DFT results

Compound  Space group  Functional  Computed onset above band gap [eV]  Onset of direct absorption at 10 per μm [eV]  Direct absorption at 589 nm [per μm]  Efficiency of an ideal solar cell 0.5 μm thick by direct absorption [%]
TiP$_2$S$_6$  Fdd2  r²SCAN+rVV10 shifted to the HSE06 gap  0.03  2.42  0.00  15.0